Formula; Symmetry; Method; Result
CsCdCrCl6; P312; r2SCAN+U+rVV10; "Cl 3p PDOS per atom integrated over occupied states 5.6; centroid of the occupied Cl 3p PDOS (E_VBM = 0) -1.48 eV"
Sr2Ag2BiAs; P-6m2; r2SCAN+rVV10; "Ag 4d PDOS per atom integrated over occupied states 9.9; band center ε_4d − EF of occupied Ag states -5.56 eV; Bi 6s PDOS per atom integrated over occupied states 1.8; band center ε_6s − EF of occupied Bi states -11.58 eV; Bi 6p PDOS per atom integrated over occupied states 4.6; band center ε_6p − EF of occupied Bi states -2.68 eV"
CaLa2Mg2; Cmcm; r2SCAN meta-GGA; "La 5d PDOS per atom integrated over occupied states 2.8; band center ε_5d − EF of occupied La states -0.94 eV; La 4f PDOS per atom integrated over occupied states 0.1; band center ε_4f − EF of occupied La states -0.56 eV"
C28H20Cl8N4O10; P-1; r2SCAN+rVV10; "C 2p PDOS per atom integrated over occupied states 2.6; centroid of the occupied C 2p PDOS (E_VBM = 0) -5.32 eV; H 1s PDOS per atom integrated over occupied states 0.7; centroid of the occupied H 1s PDOS (E_VBM = 0) -5.80 eV; O 2p PDOS per atom integrated over occupied states 4.4; centroid of the occupied O 2p PDOS (E_VBM = 0) -3.90 eV"
Nb3Ru2Au; P4/mmm; r2SCAN meta-GGA; "Nb 4d PDOS per atom integrated over occupied states 4.1; band center ε_4d − EF of occupied Nb states -2.76 eV; Ru 4d PDOS per atom integrated over occupied states 7.2; band center ε_4d − EF of occupied Ru states -3.23 eV; Au 5d PDOS per atom integrated over occupied states 9.5; band center ε_5d − EF of occupied Au states -5.20 eV"
FeCu5Ga2; P4/mmm; r2SCAN meta-GGA; "Fe 3d PDOS per atom integrated over occupied states 6.8; band center ε_3d − EF of occupied Fe states -2.67 eV; Cu 3d PDOS per atom integrated over occupied states 9.7; band center ε_3d − EF of occupied Cu states -3.41 eV; Ga 4s PDOS per atom integrated over occupied states 1.3; band center ε_4s − EF of occupied Ga states -7.41 eV"
Fr2InGaCl6; Fm-3m; r2SCAN+rVV10; "Cl 3p PDOS per atom integrated over occupied states 5.5; centroid of the occupied Cl 3p PDOS (E_VBM = 0) -2.80 eV"
C10H9BrN2O3; P-1; r2SCAN+rVV10; "N 2p PDOS per atom integrated over occupied states 3.1; centroid of the occupied N 2p PDOS (E_VBM = 0) -5.71 eV; Br 4p PDOS per atom integrated over occupied states 5.0; centroid of the occupied Br 4p PDOS (E_VBM = 0) -2.59 eV"
CoOs(NH3)6(SCN)6; P-1; r2SCAN+rVV10; "Co 3d PDOS per atom integrated over occupied states 7.4; centroid of the occupied Co 3d PDOS (E_VBM = 0) -2.20 eV; Os 5d PDOS per atom integrated over occupied states 6.7; centroid of the occupied Os 5d PDOS (E_VBM = 0) -2.44 eV; C 2p PDOS per atom integrated over occupied states 2.1; centroid of the occupied C 2p PDOS (E_VBM = 0) -4.96 eV"
Mn2Pt9Sn; P4/mmm; r2SCAN meta-GGA; "Mn 3d PDOS per atom integrated over occupied states 5.5; band center ε_3d − EF of occupied Mn states -2.89 eV; Pt 5d PDOS per atom integrated over occupied states 9.0; band center ε_5d − EF of occupied Pt states -3.43 eV; Sn 5s PDOS per atom integrated over occupied states 1.4; band center ε_5s − EF of occupied Sn states -8.19 eV"
RbTlGeSe3; C2/m; r2SCAN+rVV10; "Rb 4p PDOS per atom integrated over occupied states 6.0; centroid of the occupied Rb 4p PDOS (E_VBM = 0) -10.52 eV; Tl 6s PDOS per atom integrated over occupied states 1.9; centroid of the occupied Tl 6s PDOS (E_VBM = 0) -4.13 eV; Tl 6p PDOS per atom integrated over occupied states 1.0; Ge 4s PDOS per atom integrated over occupied states 1.3"
MoRu3; P-6m2; r2SCAN meta-GGA; "Mo 4d PDOS per atom integrated over occupied states 5.1; band center ε_4d − EF of occupied Mo states -2.64 eV; Ru 4d PDOS per atom integrated over occupied states 7.2; band center ε_4d − EF of occupied Ru states -3.03 eV"